Simulation summary

crystal & symmetry & functional & E_above_hull [meV per atom] & E_coh [eV/atom] & mass per unit volume [g/cm^3] & formation enthalpy with spin-orbit coupling [eV/atom] \\
\hline
MgTeO3·6H2O & R3 & r2SCAN+rVV10 & 0.0 & 3.79 & 2.53 & -1.266 \\